{"formula": "CaGa", "sg": "Pnma", "xc": "r2SCAN", "wavelength (dip in reflectance) [nm]": 440, "reflectance (dip in reflectance) [%]": 43}
{"formula": "ScHf3S6", "sg": "C2/m", "xc": "r2SCAN", "wavelength (dip in reflectance) [nm]": 560, "reflectance (dip in reflectance) [%]": 12}
{"formula": "Mg2AgGa2", "sg": "P4/mbm", "xc": "r2SCAN", "wavelength (dip in reflectance) [nm]": 620, "reflectance (dip in reflectance) [%]": 56}
{"formula": "AgAu2SnTe4", "sg": "I-42m", "xc": "r2SCAN+rVV10", "wavelength (dip in reflectance) [nm]": 610, "reflectance (dip in reflectance) [%]": 25}
{"formula": "BaLa5In4", "sg": "P4/mmm", "xc": "r2SCAN", "wavelength (dip in reflectance) [nm]": 600, "reflectance (dip in reflectance) [%]": 55}
{"formula": "MgPtCu4", "sg": "F-43m", "xc": "r2SCAN", "wavelength (dip in reflectance) [nm]": 410, "reflectance (dip in reflectance) [%]": 60}
{"formula": "Mg7In4Sn", "sg": "P-3m1", "xc": "r2SCAN", "wavelength (dip in reflectance) [nm]": 530, "reflectance (dip in reflectance) [%]": 79}
{"formula": "Sc3Rh5", "sg": "Cmmm", "xc": "r2SCAN", "wavelength (dip in reflectance) [nm]": 400, "reflectance (dip in reflectance) [%]": 47}
{"formula": "NaTl-type LiCd", "sg": "Fd-3m", "xc": "r2SCAN", "wavelength (dip in reflectance) [nm]": 450, "reflectance (dip in reflectance) [%]": 7}
{"formula": "Sc2CoAuC", "sg": "P4/mmm", "xc": "r2SCAN", "wavelength (dip in reflectance) [nm]": 690, "reflectance (dip in reflectance) [%]": 41}
{"formula": "Sc8P3OS3", "sg": "R-3m", "xc": "r2SCAN", "wavelength (dip in reflectance) [nm]": 410, "reflectance (dip in reflectance) [%]": 27}
{"formula": "SrLa2Au6", "sg": "P6/mmm", "xc": "r2SCAN", "wavelength (dip in reflectance) [nm]": 400, "reflectance (dip in reflectance) [%]": 24}